r2SCAN predicts that HgNa$_6$O$_3$ (#166) has a net magnetic moment of 0.00 μB per formula unit.
r2SCAN predicts that PbTi$_4$SiC$_2$ (#187) has a total magnetic moment of 0.00 μB per formula unit.
r2SCAN predicts that Pb2PtO4 (Pbam) has a magnetic moment of 0.00 μB per formula unit.
AM05 predicts that PbNi$_5$ (#155) has a total magnetic moment per formula unit of 0.45 μB.
r2SCAN predicts that GaBi$_6$O$_{12}$ (#148) (remark: the magnetic order is undecided) has a net moment per formula unit of 1.73 μB.
HSE06 predicts that ZnBeSi$_2$As$_4$ (#7) has a total spin moment of 0.00 μB per formula unit.
HSE06 gives WBO$_3$ (#167) a magnetic moment of 0.00 μB/formula unit.
r2SCAN gives Ga$_{12}$HgCs$_4$Sb$_6$P$_4$ (#146) a total magnetic moment of 0.00 μB/formula unit.
r2SCAN predicts that GaIrY (#62) has a total spin moment per formula unit of 0.00 μB.
PBEsol predicts that ErFe2B2 (I4/mmm, tetragonal) (remark: other calculations of this phase find no net moment) has a total magnetic moment per formula unit of 3.98 μB.
HISS gives AlCuTi (#74) a magnetic moment per formula unit of 1.54 μB.
r²SCAN+U gives MoMgO$_4$ (#216) a net moment of 0.00 μB/formula unit.
r2SCAN predicts that In$_2$MgSc$_5$ (#38) has a total magnetic moment of 2.57 μB per formula unit.
r2SCAN predicts that Co$_3$Li$_4$OF$_8$ (#8) (remark: another spin order may be lower) has a total spin moment of 9.00 μB/formula unit.
PBEsol+SOC gives Tm2O2Se (P-3m1) (remark: other calculations of this phase find no net moment) a magnetic moment of 3.36 μB/formula unit.
r²SCAN+rVV10 gives orthorhombic perovskite OsNaO$_3$ a total magnetic moment of 0.00 μB/formula unit.
vdW-DF gives CoRh$_2$Ru (#166) (remark: another spin order may be lower) a total magnetic moment of 1.79 μB/formula unit.
r2SCAN predicts that Y$_2$SiI (#194) has a magnetic moment per formula unit of 0.00 μB.
HSE03 predicts that Mn$_2$PI (#156) has a magnetic moment of 0.00 μB/formula unit.
r2SCAN predicts that Al$_3$RuY$_2$ (#166) has a total spin moment of 0.00 μB per formula unit.
r²SCAN+rVV10 predicts that ZrNp$_2$Rb$_3$S$_6$ (#12) has a total spin moment per formula unit of 0.00 μB.
r2SCAN predicts that NiCu$_2$F$_5$ (#63) has a magnetic moment per formula unit of 0.00 μB.
r2SCAN predicts that Pr2Zn3Ge6 (Cmcm) (remark: 4f moments left out) has a total spin moment of 0.00 μB/formula unit.
PBEsol predicts that Sn$_2$CoMn (#225) (remark: not the ground state) has a total magnetic moment of 2.73 μB per formula unit.